Task: estimate the r²SCAN result for monoclinic Ta₅MgC₆ in C2/m.
Answer: C_abs/V of a small sphere in water (400–700 nm) 18 μm²/μm³ and C_abs/V of a small sphere in water (700–1350 nm) 8.6 μm²/μm³

Q: What does r²SCAN give for Hf4GeSe5 in C2/m?
A: The C_abs/V of a small sphere in water (400–700 nm) is 14 μm²/μm³ and the C_abs/V of a small sphere in water (700–1350 nm) is 7.6 μm²/μm³.

Q: What does r²SCAN give for tetragonal CuTiSc in P4/nmm?
A: The C_abs/V of a small sphere in water (400–700 nm) is 21 μm²/μm³ and the C_abs/V of a small sphere in water (700–1350 nm) is 5.1 μm²/μm³.

Q: What does r²SCAN give for hexagonal GaAgHf in P6̄m2?
A: The C_abs/V of a small sphere in water (400–700 nm) is 15 μm²/μm³ and the C_abs/V of a small sphere in water (700–1350 nm) is 4.6 μm²/μm³.

Task: estimate the r²SCAN result for cubic Pt₂Ag₂O₇ in Fd3̄m.
Answer: C_abs/V of a small sphere in water (400–700 nm) 18 μm²/μm³ and C_abs/V of a small sphere in water (700–1350 nm) 12 μm²/μm³

Q: What does r²SCAN give for Y2CuGa3 in Fmmm?
A: The C_abs/V of a small sphere in water (400–700 nm) is 19 μm²/μm³ and the C_abs/V of a small sphere in water (700–1350 nm) is 6.6 μm²/μm³.

Q: What does r²SCAN give for trigonal Zn₃CuPt₂ in P3̄m1?
A: The C_abs/V of a small sphere in water (400–700 nm) is 31 μm²/μm³ and the C_abs/V of a small sphere in water (700–1350 nm) is 1.8 μm²/μm³.

Task: estimate the r²SCAN result for tetragonal In₈PtSc₂ in P4/mmm.
Answer: C_abs/V of a small sphere in water (400–700 nm) 13 μm²/μm³ and C_abs/V of a small sphere in water (700–1350 nm) 4.0 μm²/μm³

Q: What does r²SCAN give for perovskite-type Rh₃DyB?
A: The C_abs/V of a small sphere in water (400–700 nm) is 10 μm²/μm³ and the C_abs/V of a small sphere in water (700–1350 nm) is 3.5 μm²/μm³.

Q: What does r2SCAN+rVV10 give for tetragonal La₄Te₇ in P4̄2m?
A: The C_abs/V of a small sphere in water (400–700 nm) is 5.9 μm²/μm³ and the C_abs/V of a small sphere in water (700–1350 nm) is 12 μm²/μm³.

Task: estimate the r2SCAN+rVV10 result for rhombohedral SnY₂As in R3̄m.
Answer: C_abs/V of a small sphere in water (400–700 nm) 19 μm²/μm³ and C_abs/V of a small sphere in water (700–1350 nm) 7.9 μm²/μm³

Q: What does r²SCAN give for TiMnFeGe in F-43m?
A: The C_abs/V of a small sphere in water (400–700 nm) is 12 μm²/μm³ and the C_abs/V of a small sphere in water (700–1350 nm) is 4.2 μm²/μm³.

Task: estimate the r2SCAN+rVV10 result for tetragonal InAg₂BaTe₄ in I4̄2m.
Answer: C_abs/V of a small sphere in water (400–700 nm) 8.4 μm²/μm³ and C_abs/V of a small sphere in water (700–1350 nm) 2.7 μm²/μm³

Task: estimate the r²SCAN result for trigonal CmCu₂P₂ in P3̄m1.
Answer: C_abs/V of a small sphere in water (400–700 nm) 16 μm²/μm³ and C_abs/V of a small sphere in water (700–1350 nm) 12 μm²/μm³

Task: estimate the r²SCAN result for LaAu10Zn2 in Fmmm.
Answer: C_abs/V of a small sphere in water (400–700 nm) 24 μm²/μm³ and C_abs/V of a small sphere in water (700–1350 nm) 3.0 μm²/μm³

Q: What does r²SCAN give for monoclinic SnCuMg₂ in P2₁/m?
A: The C_abs/V of a small sphere in water (400–700 nm) is 11 μm²/μm³ and the C_abs/V of a small sphere in water (700–1350 nm) is 4.3 μm²/μm³.